Calculated properties

- BaIn4 [P-1]: r2SCAN E$_{hull}$ 39 meV atom⁻¹, cohesive energy E$_{c}$ 2.80 eV per atom, total DOS at the Fermi energy 0.29 per eV per atom, unenhanced Sommerfeld coefficient γ 3.40 mJ/(mol K²), calculated density 6.62 g/cc
- Ag10 Al2 Sr1 [Fmmm]: r2SCAN E$_{hull}$ 17 meV atom⁻¹, cohesive energy E$_{c}$ 3.01 eV per atom, total DOS at the Fermi energy 0.27 per eV per atom, unenhanced Sommerfeld coefficient γ 8.5 mJ/(mol K²), calculated density 8.29 g/cc
- Co4 Ir1 S8 [C2/m]: r2SCAN E$_{hull}$ 81 meV atom⁻¹, cohesive energy E$_{c}$ 4.26 eV per atom, total DOS at the Fermi energy 0.11 per eV per atom, unenhanced Sommerfeld coefficient γ 3.4 mJ/(mol K²), calculated density 5.66 g/cc, SOC-corrected formation energy -0.437 eV per atom
- Ti3Nb [Pmmn]: r2SCAN E$_{hull}$ 70 meV atom⁻¹, cohesive energy E$_{c}$ 5.05 eV per atom, total DOS at the Fermi energy 1.14 per eV per atom, unenhanced Sommerfeld coefficient γ 10.80 mJ/(mol K²), calculated density 5.63 g/cc; vs experiment: Ti0.75Nb0.25 (alloy): Sommerfeld coefficient = 8.4 mJ/(mol K²) (low-temperature specific heat)
- Mg5ZrIr6 [Cmmm]: r2SCAN E$_{hull}$ 34 meV atom⁻¹, cohesive energy E$_{c}$ 5.26 eV per atom, total DOS at the Fermi energy 0.37 per eV per atom, unenhanced Sommerfeld coefficient γ 10.4 mJ/(mol K²), calculated density 12.4 g/cc, SOC-corrected formation energy -0.491 eV per atom
- Ba4Am3O10 [I4/mmm]: r2SCAN E$_{hull}$ 21 meV atom⁻¹, cohesive energy E$_{c}$ 5.58 eV per atom, total DOS at the Fermi energy 0.28 per eV per atom, unenhanced Sommerfeld coefficient γ 11.1 mJ/(mol K²), calculated density 8.00 g/cc, SOC-corrected formation energy -3.096 eV per atom
- Ca3CuAl3 [C2/m]: r2SCAN E$_{hull}$ 52 meV atom⁻¹, cohesive energy E$_{c}$ 3.23 eV per atom, total DOS at the Fermi energy 0.64 per eV per atom, unenhanced Sommerfeld coefficient γ 10.57 mJ/(mol K²), calculated density 2.55 g/cc
- B1 In1 Zr3 [Pm$\bar{3}$m]: r2SCAN E$_{hull}$ 39 meV atom⁻¹, cohesive energy E$_{c}$ 5.64 eV per atom, total DOS at the Fermi energy 0.55 per eV per atom, unenhanced Sommerfeld coefficient γ 6.55 mJ/(mol K²), calculated density 6.56 g/cc